We ran DFT-LDA on an As-for-Te substitution (site 2 of 2) in Ge7S3Se2Te2 (P1) (1 in 4) and found that its energy of substitution is 0.2 eV.